With r²SCAN, we obtain for magnesiotaaffeite-2N'2S (Mg3BeAl8O16) (remark: signs depend on the cell's orientation) an e15 component of the piezoelectric stress tensor of -0.02 C/m2, an e31 component of the piezoelectric stress tensor of 0.05 C/m2 and an e33 component of the piezoelectric stress tensor of -0.02 C/m2.
Calculations on ordered Mg0.5Cd0.5O (space group No. 8) with r²SCAN (remark: signs depend on the cell's orientation) yield an e31 component of the piezoelectric stress tensor of -0.29 C/m2, an e32 component of the piezoelectric stress tensor of 0.72 C/m2, an e33 component of the piezoelectric stress tensor of -0.31 C/m2 and an e35 component of the piezoelectric stress tensor of 0.50 C/m2.
With r²SCAN, we obtain for CsNa2Be6(BO3)5 (space group No. 5) (remark: signs depend on the cell's orientation) an e34 component of the piezoelectric stress tensor of 0.00 C/m2 and an e36 component of the piezoelectric stress tensor of -0.01 C/m2.
With r²SCAN, we obtain for NbRhGe (space group No. 216) (remark: signs depend on the cell's orientation) an e14 component of the piezoelectric stress tensor of -0.12 C/m2.
Calculations on Ga2SnO4 (space group No. 40) with r²SCAN (remark: signs depend on the cell's orientation) yield an e15 component of the piezoelectric stress tensor of 1.05 C/m2, an e24 component of the piezoelectric stress tensor of 1.03 C/m2, an e31 component of the piezoelectric stress tensor of 0.65 C/m2, an e32 component of the piezoelectric stress tensor of 0.60 C/m2 and an e33 component of the piezoelectric stress tensor of 0.32 C/m2.
With r²SCAN+U and HSE06, we obtain for Na4FeO3 (space group No. 9) (remark: signs depend on the cell's orientation) an e11 component of the piezoelectric stress tensor of -0.55 C/m2, an e12 component of the piezoelectric stress tensor of 0.23 C/m2, an e13 component of the piezoelectric stress tensor of -0.25 C/m2, an e15 component of the piezoelectric stress tensor of -0.15 C/m2, an e24 component of the piezoelectric stress tensor of -0.05 C/m2 and an e26 component of the piezoelectric stress tensor of -0.01 C/m2.
With r²SCAN+rVV10 and r²SCAN, we obtain for CuAlGeTe4 (space group No. 82) (remark: signs depend on the cell's orientation) an e14 component of the piezoelectric stress tensor of -0.03 C/m2, an e15 component of the piezoelectric stress tensor of 0.12 C/m2, an e31 component of the piezoelectric stress tensor of 0.11 C/m2 and an e36 component of the piezoelectric stress tensor of -0.14 C/m2.
Calculations on C24H20BCs (space group I-42m) with r²SCAN+rVV10 and r²SCAN (remark: signs depend on the cell's orientation) yield an e14 component of the piezoelectric stress tensor of 0.03 C/m2 and an e36 component of the piezoelectric stress tensor of 0.02 C/m2.
With r²SCAN, we obtain for Ta9VO25 (space group No. 82) (remark: signs depend on the cell's orientation) an e14 component of the piezoelectric stress tensor of 0.07 C/m2, an e15 component of the piezoelectric stress tensor of -0.07 C/m2, an e31 component of the piezoelectric stress tensor of -0.16 C/m2 and an e36 component of the piezoelectric stress tensor of 0.19 C/m2.
Measurements on LiIO3 (P63) find a piezoelectric coefficient e15 of 0.85 C/m² (point group 6, single crystal) and a piezoelectric coefficient e33 of 1.03 C/m² (point group 6, single crystal). With r²SCAN, we obtain for hexagonal LiIO3 (remark: signs depend on the cell's orientation) an e14 component of the piezoelectric stress tensor of 0.03 C/m2, an e15 component of the piezoelectric stress tensor of 0.99 C/m2, an e31 component of the piezoelectric stress tensor of 0.82 C/m2 and an e33 component of the piezoelectric stress tensor of 1.08 C/m2.
With r²SCAN and HSE06, we obtain for AgTiMoO6 (space group No. 1) (remark: signs depend on the cell's orientation) an e31 component of the piezoelectric stress tensor of -0.21 C/m2, an e32 component of the piezoelectric stress tensor of 0.06 C/m2, an e33 component of the piezoelectric stress tensor of -0.40 C/m2, an e34 component of the piezoelectric stress tensor of -0.20 C/m2, an e35 component of the piezoelectric stress tensor of -0.29 C/m2 and an e36 component of the piezoelectric stress tensor of 0.45 C/m2.
Calculations on Cu2BeGeS4 (space group No. 121) with r²SCAN (remark: signs depend on the cell's orientation) yield an e14 component of the piezoelectric stress tensor of -0.07 C/m2 and an e36 component of the piezoelectric stress tensor of -0.05 C/m2.
Calculations on Sr4LaO(BO3)3 (space group Cm) with r²SCAN (remark: signs depend on the cell's orientation) yield an e31 component of the piezoelectric stress tensor of 0.21 C/m2, an e32 component of the piezoelectric stress tensor of 0.39 C/m2, an e33 component of the piezoelectric stress tensor of -0.13 C/m2 and an e35 component of the piezoelectric stress tensor of -0.14 C/m2.
Calculations on c-BP with r²SCAN (remark: signs depend on the cell's orientation) yield an e14 component of the piezoelectric stress tensor of -0.13 C/m2.